Task: estimate the optPBE-vdW result for trigonal ScGe2SbTe5 (P3m1).
Answer: cell volume V 273.7 Å³, number of formula units Z 1 and volume per atom 30.41 Å³

Q: What does HSE06 give for BaAg2SiSe3S (Cm)?
A: The cell volume V is 411.4 Å³ and the number of atoms in the cell is 16.

Q: What does r2SCAN give for trigonal K2Sc6S9 (P-31m)?
A: The cell volume V is 765.3 Å³ and the number of formula units Z is 2.

Q: What does SevenNet-0 (machine-learned potential) give for tetragonal CaLaFe4Pb4 (P4/mmm)?
A: The cell volume V (10 atoms) is 213.8 Å³.